Simulation summary

crystal; space group; theory; result
La3PSe2; C2/m, No. 12; DFT (r2SCAN); "unit-cell volume 339.2 Å³; number of formula units Z 2"
Al2LiRh; Fm-3m, No. 225; PET-MAD-S 1.6 (machine-learned potential); "cell volume V 216.1 Å³; number of formula units Z 4"
B2P3SbSc2; Fmm2, No. 42; DFT-PBEsol; conventional cell volume (Z = 4) 580.6 Å³
Au4S3Sr; R-3c, No. 167; DFT (r2SCAN); "unit-cell volume (hexagonal axes, 48 atoms) 1090 Å³; volume per atom 22.71 Å³"
O8Pb5Sn; P-1, No. 2; r²SCAN+rVV10; "conventional cell volume 247.6 Å³; number of formula units Z 1"
BiSbSe3; Pnma; MACE-MPA-0 (machine-learned potential); "cell volume V 603.5 Å³; number of atoms in the cell 20"
NbW; Cmm2; PET-OMat-S (machine-learned potential); "volume of the conventional unit cell (Z = 6) 205.5 Å³; volume per atom 17.13 Å³"
AlGaZr8; P4/m, No. 83; PET-OMat-S (machine-learned potential); "unit cell volume 215.0 Å³; number of formula units Z 1; volume per atom 21.50 Å³"